Computed values

ZrRh3Si2 [C2/m] by DFT (r2SCAN) → reflectance (450 nm) 49 %, reflectance (550 nm) 53 %, reflectance (633 nm) 54 %, reflectance (650 nm) 54 %